First-principles data

compound & symmetry & case & theory & remark & result \\
\hline
Zn$_4$Cu$_7$Ge & P1 & interstitial H atom (H$_\text{i}$) & r²SCAN & - & binding energy of one added H atom -0.66 eV; volume that one added H atom takes up 4.8 Å³; change of the cell's net moment with one H atom added 0.00 μB \\
MnP-type RhSb & - & interstitial H atom (H$_\text{i}$) & r²SCAN & in a cell of 16 atoms & binding energy of one added H atom -0.96 eV; volume that one added H atom takes up 5.1 Å³ \\